Computed values

Task: estimate the r2SCAN+U result for F6 K2 Ni1 Rh1 (I4/mmm).
Answer: fully spin-polarised energy range at the top of the valence band 0.28 eV and width of the fully spin-polarized energy window above the CBM 0.70 eV

Task: estimate the r2SCAN+U result for Ba4 Mn1 O12 Sn3 (Im-3m).
Answer: fully spin-polarised energy range at the top of the valence band 0.08 eV and width of the fully spin-polarized energy window above the CBM 1.11 eV

Task: estimate the r2SCAN+rVV10 result for Co(BC<sub>4</sub>N<sub>4</sub>)<sub>2</sub>·2H<sub>2</sub>O (C2).
Answer: fully spin-polarised energy range at the top of the valence band 0.83 eV and width of the fully spin-polarized energy window above the CBM 1.93 eV

Q: What does r2SCAN+rVV10 give for I7 Pa3 Te1 (P3m1)?
A: The fully spin-polarised energy range at the top of the valence band is 1.75 eV and the width of the fully spin-polarized energy window above the CBM is 0.20 eV.

Q: What does r2SCAN+U give for Nb1 O4 V1 (P2<sub>1</sub>/c)?
A: The fully spin-polarised energy range at the top of the valence band is 2.06 eV and the width of the fully spin-polarized energy window above the CBM is 0.50 eV.

Task: estimate the r2SCAN+U+rVV10 result for Cr3SeI7 (P3m1).
Answer: fully spin-polarised energy range at the top of the valence band 0.12 eV and width of the fully spin-polarized energy window above the CBM 1.68 eV

Task: estimate the r2SCAN+U result for Mn1 Na4 Ni3 O8 (C2/m).
Answer: fully spin-polarised energy range at the top of the valence band 0.05 eV and width of the fully spin-polarized energy window above the CBM 1.55 eV

Q: What does r2SCAN meta-GGA give for Ba2RhNpS6 (C2/m)?
A: The fully spin-polarised energy range at the top of the valence band is 0.23 eV and the width of the fully spin-polarized energy window above the CBM is 0.75 eV.

Q: What does r2SCAN+U give for Ce1 F8 Li2 Lu1 (I-4)?
A: The fully spin-polarised energy range at the top of the valence band is 3.97 eV and the width of the fully spin-polarized energy window above the CBM is 0.87 eV.

Q: What does r2SCAN+rVV10 give for C<sub>20</sub>H<sub>20</sub>CoN<sub>6</sub>O<sub>10</sub> (P-1)?
A: The fully spin-polarised energy range at the top of the valence band is 0.38 eV and the width of the fully spin-polarized energy window above the CBM is 0.00 eV.

Task: estimate the r2SCAN+U result for Cr4 F11 O1 (P-1).
Answer: fully spin-polarised energy range at the top of the valence band 2.03 eV and width of the fully spin-polarized energy window above the CBM 2.27 eV

Q: What does r2SCAN+rVV10 give for CrSI (Pmmn)?
A: The fully spin-polarised energy range at the top of the valence band is 0.19 eV and the width of the fully spin-polarized energy window above the CBM is 1.06 eV.